Calculated properties

## B4CuLi2O10Pb2 (space group #15)
r2SCAN results
magnetic moment: 0.00 μB per formula unit

## zircon-type yttrium chromate(V)
optB86b-vdW results
total spin moment: 1.00 μB/formula unit

## La2Pb5 (space group #65)
r²SCAN+rVV10 results
net moment per formula unit: 0.00 μB

## CuMg4O5 (space group #139)
r2SCAN results
remark: the magnetic order is undecided
net magnetic moment: 1.0 μB per formula unit

## BaCu2LaO4 (space group #121)
PBE results
magnetic moment: 0.00 μB per formula unit

## O10SiTiTl4 (space group #11)
HSEsol results
magnetic moment per formula unit: 0.00 μB

## K3SrEu2O6 (space group C2/m)
r2SCAN results
net magnetic moment: 11.00 μB/formula unit

## As23B23GeSi (space group #156)
r²SCAN+rVV10 results
magnetic moment: 0.00 μB per formula unit

## Li2Si5O11 (space group C2)
r²SCAN+rVV10 results
magnetic moment per formula unit: 0.00 μB

## Ge2La2Sc (space group #127)
r2SCAN results
magnetic moment per formula unit: 0.57 μB

## CoIr (space group #70)
HSE06 results
remark: another spin order may be lower
total spin moment: 2.07 μB/formula unit

## Gd3O4Br (space group Cmcm)
PBE+U results
net magnetic moment per f.u.: 0.00 μB

## Be2CuGaTe4 (space group #121)
HSE06+D3 results
net magnetic moment per f.u.: 0.00 μB

## Cu6FeGeS8 (space group #216)
LDA results
magnetic moment: 2.31 μB per formula unit

## L10 NiPt (space group #123)
PBEsol results
magnetic moment per formula unit: 1.06 μB

## MoNbO8Ti2 (space group #12)
PBEsol results
remark: another spin order may be lower
total spin moment: 1.85 μB per formula unit

## Cs3CuO3 (space group #189)
PBE results
magnetic moment per formula unit: 0.00 μB

## Ba2FP (space group #166)
r2SCAN results
magnetic moment: 0.00 μB per formula unit

## Fe3Sb (space group #221)
PBEsol results
net magnetic moment: 7.01 μB/formula unit

## AcGaN3Y (space group #15)
r²SCAN+rVV10 results
magnetic moment: 0.00 μB/formula unit

## Hf7Ta2C6Te3 (space group P63/mcm)
r2SCAN results
total magnetic moment per formula unit: 0.00 μB

## Ta3TiO8 (space group I-42m)
r2SCAN results
remark: another spin order may be lower
total magnetization: 3.0 μB per formula unit

## AuCuSn (space group #139)
r²SCAN+rVV10 results
magnetic moment: 0.00 μB per formula unit

## CSn4 (space group #88)
r2SCAN results
net moment: 0.00 μB/formula unit

## Co4SbSc5 (space group #123)
HSE06 results
remark: doubtful: it relaxed to a cell whose proportions differ from the given one's by over 8%; another spin order may be lower
magnetic moment: 2.28 μB per formula unit

## Al7Bi4CrO18 (space group #3)
r2SCAN results
magnetic moment per formula unit: 0.00 μB

## Na2Te (space group Fm-3m)
r2SCAN results
magnetic moment: 0.00 μB per formula unit

## Cu2CdO4 (space group Fd-3m)
r2SCAN results
total magnetization: 4.00 μB per formula unit

## CdI2-type FeBr2 (space group P-3m1)
PBE results
remark: other calculations of this phase find no net moment
total magnetic moment: 4.00 μB per formula unit

## InLi2Pr (space group #225)
r2SCAN results
remark: another spin order may be lower
magnetic moment per formula unit: 2.23 μB

## Cs4V2O7 (space group P63/mmc)
PBE+U results
total magnetic moment per formula unit: 0.00 μB

## Cr3NiSi4 (space group R3)
r2SCAN results
net magnetic moment per f.u.: 0.00 μB